compound	space group	case	theory	remark	result
thortveitite-type In<sub>2</sub>Si<sub>2</sub>O<sub>7</sub>	-	vacant oxygen site, 2c site (0, 0, 0.5), most favorable growth conditions for this defect	r2SCAN with HSE06 band edges	further charges may be stable	ΔE<sub>f</sub>(q = +2) with the Fermi energy at the VBM -5.04 eV; ΔE<sub>f</sub>(q = 0) with the Fermi energy at the VBM 2.41 eV
Sr<sub>7</sub>LaFe<sub>8</sub>O<sub>24</sub>	Pm-3m, No. 221	-	r2SCAN+U	metallic, and in good metals electrons carry most of the heat	B/G 1.69; longitudinal wave velocity 7.27 km s⁻¹; S-wave velocity V<sub>S</sub> 4.18 km s⁻¹; average sound velocity 4.64 km s⁻¹; Debye characteristic temperature 612 K; glass limit of κ<sub>lat</sub> 1.7 W/m-K
Co<sub>2</sub>MoGa	Fm-3m, No. 225	-	r²SCAN	-	reflectivity at 450 nm 64 %; reflectivity at 550 nm 65 %; reflectivity at 633 nm 61 %; reflectivity at 650 nm 59 %
Tutton salt Tl<sub>2</sub>Zn(SO<sub>4</sub>)<sub>2</sub>·6H<sub>2</sub>O	-	-	r²SCAN	-	formation energy from the elements -1.24 eV per atom
HfFeIrAl	F-43m, No. 216	electron carriers	r2SCAN + spin-orbit coupling	The undoped crystal's own electrons and holes change the coefficient by 10 μV/K or more up to 10¹⁹ per cm³ at 600 K and up to 10²⁰ at 900 K, and the second set's often at heavier doping and lower temperature too. Those values, of which some even have their sign reversed, hang on the gap, and on giving electrons and holes the same relaxation time. HSE06 gives these bands a gap of 1.40 eV	Seebeck coefficient S at T = 600 K and doping concentration 1e+18 cm⁻³ -51 μV/K; Seebeck coefficient S at T = 600 K and doping concentration 1e+19 cm⁻³ -478 μV/K; Seebeck coefficient S at T = 600 K and doping concentration 1e+20 cm⁻³ -361 μV/K; Seebeck coefficient S at T = 600 K and doping concentration 1e+21 cm⁻³ -174 μV/K
LaYGa	Pnma, No. 62	-	r²SCAN	-	shear modulus G 22.3 GPa; E-modulus 58.5 GPa; Poisson's ratio σ 0.31; density 5.66 g/cm^3; bulk modulus (K) 50.7 GPa; elastic anisotropy index Aᵁ 0.69
Na4CdU3N8	R-3m	-	r²SCAN	-	energy above the hull (EAH) 27 meV/atom; cohesive energy 4.71 eV per atom; density 7.40 g/cm^3; SOC-corrected formation energy -0.999 eV per atom
Bi4B6O15	C2/c	-	r2SCAN+rVV10	-	total magnetic moment per atom 0.00 μB/atom
Rb5Cd2Tl11	Amm2	-	r²SCAN	-	elastic stiffness constant C<sub>44</sub> 8.4 GPa; elastic stiffness constant C<sub>55</sub> 5.3 GPa; elastic stiffness constant C<sub>66</sub> 5.6 GPa
Cu<sub>6</sub>Zn<sub>2</sub>Ga	C2/m, No. 12	-	r²SCAN	-	EFG tensor eigenvalue V<sub>zz</sub> for Zn 0.35 ×10²¹ V/m²; Zn-site field-gradient asymmetry parameter 0.63; magnitude of C<sub>Q</sub>(Zn) 1.02 MHz; highest NQR transition frequency for Zn 0.288 MHz; EFG tensor eigenvalue V<sub>zz</sub> for Ga -1.61 ×10²¹ V/m²; Ga-site field-gradient asymmetry parameter 0.43
Sc<sub>7</sub>Ru<sub>2</sub>Se<sub>2</sub>	Imm2, No. 44	-	r²SCAN	-	density of electronic states at ε<sub>F</sub> 0.72 per eV per atom
ZrVCr	Imma, No. 74	-	r²SCAN	-	density of electronic states at ε<sub>F</sub> 1.21 per eV per atom
SrCa3V4O12	Pm	-	r2SCAN+U	-	shear modulus G 96.4 GPa; E-modulus 246 GPa; Poisson's ratio σ 0.27; density 4.57 g/cm^3; bulk modulus (K) 181 GPa; elastic anisotropy index Aᵁ 0.13
Ta<sub>3</sub>Sb(PO<sub>4</sub>)<sub>6</sub>	R3, No. 146	temp. 300 K	r²SCAN	-	constant-volume heat capacity 1.87 MJ/(m³ K)
Y<sub>2</sub>NiSb<sub>2</sub>	P6<sub>3</sub>/mmc, No. 194	-	r²SCAN	-	product of resistivity and electron mean free path along the least favourable axis 89.0 ×10⁻¹⁶ Ω m²
Co3Ga	Fm-3m	Ir substituting for Co (next to 8 Co), 1 in 24	WC	-	electronic density of states near the Fermi level (within about 0.4 eV) 1.209 states/eV per atom; spin polarization near the Fermi level -63.58 %; highest spin magnetic moment among all atomic sites 1.700 Bohr magnetons
Ca<sub>2</sub>AuGe<sub>2</sub>	C2/m, No. 12	-	r²SCAN	-	3d-projected local density of states at the Fermi level per eV per calcium atom 0.22; 5d-projected local density of states at the Fermi level per eV per gold atom 0.091; 4s-projected local density of states at the Fermi level per eV per germanium atom 0.014; 4p-projected local density of states at the Fermi level per eV per germanium atom 0.38
BaAl4O7	Pmn21	Al vacancy, site 4b at 0.25 0.18 0.47	r2SCAN with HSE06 band edges	further charges may be stable	zero-phonon energy for electron capture at a centre of charge -1 3.04 eV; classical nonradiative multiphonon (NMP) barrier for electron capture in charge state -1 0.03 eV
InP(100) with a rhombohedral GeTe(11-20) overlayer	-	-	r2SCAN+rVV10 with HSE06 band edges	-	valence band discontinuity ΔE<sub>v</sub> (positive if higher in GeTe) 0.803 eV
Y<sub>2</sub>C<sub>3</sub>N<sub>6</sub>	C2/m, No. 12	-	PET-MAD-S 1.6 (machine-learned potential)	-	arithmetic mean of the Voigt and Reuss shear moduli 44.46 GPa; Young's modulus (Voigt–Reuss–Hill average) 116.5 GPa; isotropic Poisson ratio (VRH) 0.311; polycrystalline longitudinal sound velocity 6.786 km s⁻¹; polycrystalline transverse sound velocity 3.556 km s⁻¹; Θ<sub>D</sub> (elastic) 506.4 K
BaSiN<sub>2</sub>	Cmce, No. 64	vacant silicon site	HSE	-	(+4/+3) charge transition level above the VBM 0.59 eV; (+4/+3) charge transition level below the CBM 3.54 eV; (+1/0) charge transition level above the VBM 1.63 eV; (+1/0) charge transition level below the CBM 2.49 eV; (0/−3) charge transition level above the VBM 1.81 eV; (0/−3) charge transition level below the CBM 2.31 eV
ScGaN<sub>2</sub>	P3m1, No. 156	uniaxial strain ∥ [1-100]: -3%	GGA-PBEsol	-	lowest q = 0 optical phonon frequency ν<sub>opt</sub> (minus sign if imaginary) 137.5 1/cm
Ba<sub>2</sub>YAuO<sub>6</sub>	Fm-3m, No. 225	electron carriers	HSE06 + spin-orbit coupling	-	Seebeck coefficient S at T = 900 K and doping concentration 1e+18 cm⁻³ -772 μV/K; Seebeck coefficient S at T = 900 K and doping concentration 1e+19 cm⁻³ -574 μV/K; Seebeck coefficient S at T = 900 K and doping concentration 1e+20 cm⁻³ -376 μV/K; Seebeck coefficient S at T = 900 K and doping concentration 1e+21 cm⁻³ -185 μV/K
Sc<sub>3</sub>OsZn<sub>2</sub>	Cmmm, No. 65	-	r²SCAN	-	product of resistivity and electron mean free path along the least favourable axis 31.9 ×10⁻¹⁶ Ω m²
PtGeO4	P2/m	-	r²SCAN	-	elastic stiffness constant C<sub>11</sub> 291 GPa; elastic stiffness constant C<sub>12</sub> 134 GPa; elastic stiffness constant C<sub>13</sub> 247 GPa; elastic stiffness constant C<sub>22</sub> 530 GPa; elastic stiffness constant C<sub>23</sub> 182 GPa; elastic stiffness constant C<sub>33</sub> 342 GPa
LaAgZnAs<sub>2</sub>	P3m1, No. 156	positive charge carriers (holes)	r2SCAN + spin-orbit coupling	The undoped crystal's own electrons and holes change the coefficient by 10 μV/K or more up to 10¹⁸ per cm³ at 600 K and up to 10¹⁹ at 900 K, and the second set's often at heavier doping and lower temperature too. Those values hang on the gap, and on giving electrons and holes the same relaxation time. r2SCAN usually makes a gap too narrow. HSE06 gives these bands a gap of 0.71 eV	Seebeck coefficient S at T = 600 K and doping concentration 1e+18 cm⁻³ 470 μV/K; Seebeck coefficient S at T = 600 K and doping concentration 1e+19 cm⁻³ 315 μV/K; Seebeck coefficient S at T = 600 K and doping concentration 1e+20 cm⁻³ 158 μV/K; Seebeck coefficient S at T = 600 K and doping concentration 1e+21 cm⁻³ 81 μV/K
BaAu<sub>2</sub>Br<sub>8</sub>	I422, No. 97	-	r2SCAN+rVV10	-	energy separation ΔE to the next valence band 0.00 eV
CoSn2 on Ge(001)	-	-	r²SCAN	-	interface energy E<sub>int</sub> 0.72 J/m2
Sc<sub>4</sub>Ag<sub>2</sub>ZnAl	R-3m, No. 166	-	GGA-PBEsol	-	lowest q = 0 optical phonon frequency ν<sub>opt</sub> (minus sign if imaginary) 63.15 1/cm
Mg<sub>2</sub>Zn<sub>2</sub>S<sub>3</sub>Te	R3m, No. 160	+0.75% equibiaxial strain in (0001)	GGA-PBEsol	-	calculated E<sub>g</sub> (direct) 0.251 eV
NaBa2Fe2N3	C2/c	-	r²SCAN	-	calculated minimum direct band gap 0.84 eV
RbLi2(OH)3	P21/m, no. 11	-	r²SCAN	-	magnitude of C<sub>Q</sub>(Li) 0.116 MHz; highest NQR transition frequency for Li 0.067 MHz